Simulation summary

With DFT-r2SCAN, we obtain for tetragonal ZnGa4Al4 (I4/mmm, #139) an absorption cross section per unit volume of a small sphere in water from 400 to 700 nm of 2.0 μm²/μm³ and an absorption cross section per unit volume of a small sphere in water from 700 to 1350 nm of 0.71 μm²/μm³.
With r2SCAN+rVV10, we obtain for CuMnP2S6 (C2) a conduction-band effective mass of 1.60 m0.
With DFT-r2SCAN, we obtain for V2IrGe (P21/m) a 3d orbital population per V atom (occupied states) of 3.9, an occupied V 3d band centre relative to EF of -2.17 eV, a 5d orbital population per Ir atom (occupied states) of 8.0, an occupied Ir 5d band centre relative to EF of -3.73 eV, a 4s orbital population per Ge atom (occupied states) of 1.4 and an occupied Ge 4s band centre relative to EF of -10.21 eV.
With DFT-r2SCAN, we obtain for orthorhombic Zr3AuS (Cmcm, #63) an electric field gradient Vzz at S of 1.19 ×10²¹ V/m², a S quadrupolar asymmetry parameter ηQ of 0.32, a magnitude of the S quadrupole coupling constant of 1.99 MHz and a highest NQR transition frequency for S of 1.01 MHz.
With r2SCAN+U, we obtain for FeSbO4 (Cmmm) a mean Bader basin volume V_Bader of Fe of 7.6 Å3, a mean Bader basin volume V_Bader of Sb of 9.0 Å3 and a mean Bader basin volume V_Bader of O of 12.5 Å3.
Calculations on a monoclinic Ta2SnO6(110) slab (C2/m, #12) (10.6 Å thick layer) with r2SCAN+rVV10 yield a surface energy γ of 0.76 J/m^2.
With r2SCAN with spin–orbit coupling, we obtain for holes in BaSiF6 (R-3m) a S (600 K, doping 1e+18 cm⁻³) of 749 uV/K, a S (600 K, doping 1e+19 cm⁻³) of 551 uV/K, a S (600 K, doping 1e+20 cm⁻³) of 354 uV/K and a S (600 K, doping 1e+21 cm⁻³) of 166 uV/K.
With DFT-r2SCAN, we obtain for MgSn5 (C2/m) a Fermi-level DOS projected onto Sn 5s orbitals (per eV per Sn atom) of 0.086 and a Fermi-level DOS projected onto Sn 5p orbitals (per eV per Sn atom) of 0.47.
Calculations on tetragonal Sc4CoAg3 (P4/mmm, #123) (under uniaxial strain of +1.2% in the [001] direction) with DFT-PBEsol yield a net magnetization of 0.05 μB/atom.
Calculations on monoclinic HfNbO4 (P21/c, #14) with DFT-r2SCAN yield a 5d orbital population per Hf atom (occupied states) of 1.6, an occupied Hf 5d band centre relative to EF of -6.38 eV, a 4d orbital population per Nb atom (occupied states) of 2.8, an occupied Nb 4d band centre relative to EF of -4.98 eV, a 2p orbital population per O atom (occupied states) of 4.9 and an occupied O 2p band centre relative to EF of -5.48 eV.
Calculations on BaNbF6 (C2/m) with DFT-HSE06 yield a calculated band gap of 2.27 eV.
With r2SCAN+rVV10, we obtain for hexagonal ZrSe2 (P-6m2, #187) a conduction-band effective mass of 2.30 m0.
With DD-RSH-CAM with spin-orbit coupling, we obtain for tetragonal ZnAl2GeN4 (I-42m, #121) a calculated band gap of 4.87 eV.
Calculations on triclinic RbAg2ReCl8 (P-1, #2) with DFT-HSE06 yield a calculated band gap of 0.00 eV.
Calculations on hexagonal RbLuTe2 (P63/mmc, #194) with r2SCAN+rVV10 shifted to the HSE06 gap yield a calculated offset of the absorption onset above the band gap of 1.03 eV, a direct optical absorption onset E_onset at 10 μm⁻¹ of 3.18 eV, a direct absorption coefficient at 589 nm of 0.00 per μm and an ideal PCE at 0.5 μm absorber thickness (direct transitions only) of 2.4 %.
With r2SCAN+rVV10, we obtain for monoclinic NpTe2Br2 (C2/m, #12) a 6d orbital population per Np atom (occupied states) of 2.1, a 5f orbital population per Np atom (occupied states) of 4.1, a centre of gravity of the occupied Np 5f states with respect to the top of the valence band of -0.70 eV, a 5s orbital population per Te atom (occupied states) of 1.8, a centre of gravity of the occupied Te 5s states with respect to the top of the valence band of -10.73 eV and a 5p orbital population per Te atom (occupied states) of 4.1.